First-principles data

hexagonal CaCdSn (space group P-62m, No. 189) was studied in r2SCAN + SOC (remark: The undoped crystal's own electrons and holes change the coefficient by 10 μV/K or more up to 10²⁰ per cm³ at 300 K, up to 10²⁰ at 600 K and up to 10²⁰ at 900 K, and the second set's often at heavier doping and lower temperature too. Those values, of which some even have their sign reversed, hang on the overlap, and on giving electrons and holes the same relaxation time. r2SCAN can close a real gap. HSE06 gives these bands no gap), where its undoped Seebeck coefficient (300 K) equals -69 μV/K, its undoped Seebeck coefficient (600 K) equals -79 μV/K and its undoped Seebeck coefficient (900 K) equals -76 μV/K.
Within HSE06 + SOC, tetragonal Cu₂MgTiSe₄ (space group I-42m, No. 121) is found to have a undoped Seebeck coefficient (a, 900 K) of 112 μV/K and a undoped Seebeck coefficient (c, 900 K) of -333 μV/K.
hexagonal LiPrGe (space group P-62m, No. 189) was studied in HSE06 hybrid DFT, where its undoped Seebeck coefficient (600 K) equals -38 μV/K and its undoped Seebeck coefficient (900 K) equals -32 μV/K.
Within r2SCAN + SOC, hexagonal YbZnPb (space group P6₃mc, No. 186) (remark: The undoped crystal's own electrons and holes change the coefficient by 10 μV/K or more up to 10²¹ per cm³ at 300 K, up to 10²¹ at 600 K and up to 10²¹ at 900 K, and the second set's often at heavier doping and lower temperature too. Those values, of which some even have their sign reversed, hang on the overlap, and on giving electrons and holes the same relaxation time. r2SCAN can close a real gap) is found to have a undoped Seebeck coefficient (300 K) of -57 μV/K, a undoped Seebeck coefficient (600 K) of -69 μV/K and a undoped Seebeck coefficient (900 K) of -69 μV/K.